Computed values

* orthorhombic Zn2SnO4(010) [spinel (110)]/cubic CdS(110): r2SCAN+rVV10 with HSE06 band edges valence band offset ΔE_v (positive if lower in the substrate) -0.556 eV, conduction band offset ΔE_c (positive if lower in the substrate) 0.150 eV
* barium strontium indium arsenide (BaSr2In2As4) [C2/m, no. 12]: r2SCAN+rVV10 electric field gradient V_zz at Ba 8.56 ×10²¹ V/m², asymmetry parameter of the electric field gradient at Ba 0.33, absolute value of eQV_zz/h at the barium nucleus 48.8 MHz, highest ν_NQR(Ba) 24.9 MHz, electric field gradient V_zz at Sr 3.45 ×10²¹ V/m², asymmetry parameter of the electric field gradient at Sr 0.13